Compound, Symmetry, Method, Volume of the unit cell (Z = 2) [Å³]
La2Hf2O7, C2/m, DFT-PBEsol, 389.1